DFT results

We ran DFT-r2SCAN on Sc5NiIn4 (P4/mmm) and found that its interband ε_2 at 3 eV is 14 and its interband ε_2 at 5 eV is 10.

We ran DFT-r2SCAN on Zn₃Au₂Ca₃ (Cmcm, No. 63) and found that its interband ε_2 at 3 eV is 6.3 and its interband ε_2 at 5 eV is 4.2.